First-principles data

* Hf6NbBi2 (No. 189): DFT (r2SCAN) CIELAB lightness 78, color coordinate a* 2, color parameter b* 2, CIELAB chroma C* 3
* Pt5ZnBi (P4/mmm): DFT (r2SCAN) CIELAB lightness 86, color coordinate a* -1, color parameter b* 2, CIELAB chroma C* 2